According to r²SCAN with spin–orbit coupling, p-type transport in orthorhombic PbSn3Te4 (Cmmm, No. 65) (remark: The undoped crystal's own electrons and holes change the coefficient by 10 μV/K or more up to 10¹⁸ per cm³ at 300 K, up to 10¹⁹ at 600 K and up to 10²⁰ at 900 K, and the second set's often at heavier doping and lower temperature too. Those values hang on the gap, and on giving electrons and holes the same relaxation time. r2SCAN usually makes a gap too narrow. HSE06 gives these bands a gap of 0.05 eV) has a highest power factor over relaxation time (with a coefficient of at least 100 microvolt per K, 300 K) of 49 ×10¹⁰ W/(m K² s).

According to HSE06 with spin–orbit coupling, holes in Ag2CdSnSeS3 (Cm) has a highest power factor over relaxation time (300 K) of 14 ×10¹⁰ W/(m K² s), a highest power factor over relaxation time (600 K) of 39 ×10¹⁰ W/(m K² s) and a highest power factor over relaxation time (900 K) of 61 ×10¹⁰ W/(m K² s).

According to HSE06 with spin–orbit coupling, electron transport in cubic Br3CsYb (Pm-3m, No. 221) has a highest power factor over relaxation time (300 K) of 2.4 ×10¹⁰ W/(m K² s), a highest power factor over relaxation time (600 K) of 7.7 ×10¹⁰ W/(m K² s) and a highest power factor over relaxation time (900 K) of 21 ×10¹⁰ W/(m K² s).

At the HSE06 with spin–orbit coupling level, electron transport in monoclinic AlCdCuTe3 (Cm, No. 8) shows a highest power factor over relaxation time (with a coefficient of at least 100 microvolt per K, 300 K) of 1.7 ×10¹⁰ W/(m K² s).

According to r²SCAN with spin–orbit coupling, p-type transport in BaO4W-II (remark: The holes are so heavy that they may hop rather than move in bands, which the calculation assumes) has a highest power factor over relaxation time (300 K) of 3.3 ×10¹⁰ W/(m K² s).

At the r²SCAN with spin–orbit coupling level, p-type transport in rhombohedral BrH2Tb (R-3m, No. 166) shows a highest power factor over relaxation time (300 K) of 5.5 ×10¹⁰ W/(m K² s), a highest power factor over relaxation time (600 K) of 11 ×10¹⁰ W/(m K² s) and a highest power factor over relaxation time (900 K) of 15 ×10¹⁰ W/(m K² s).

At the r²SCAN with spin–orbit coupling level, p-type transport in tetragonal F4LiY (I4_1/a, No. 88) (remark: The holes are so heavy that they may hop rather than move in bands, which the calculation assumes) shows a highest power factor over relaxation time (300 K) of 17 ×10¹⁰ W/(m K² s), a highest power factor over relaxation time (600 K) of 17 ×10¹⁰ W/(m K² s) and a highest power factor over relaxation time (900 K) of 16 ×10¹⁰ W/(m K² s).

At the HSE06 with spin–orbit coupling level, p-type transport in monoclinic BaGeS2 (P2_1/c, No. 14) shows a highest power factor over relaxation time (300 K) of 5.0 ×10¹⁰ W/(m K² s), a highest power factor over relaxation time (600 K) of 10 ×10¹⁰ W/(m K² s) and a highest power factor over relaxation time (900 K) of 14 ×10¹⁰ W/(m K² s).